- TiMo2Si2C5 (P3m1): r²SCAN+SOC volume 11.8 Å³/atom
- Cr2CuN (Pmmn): HSE (remark: doubtful: it includes the strain energy of another functional's geometry) formation energy 0.51 eV/atom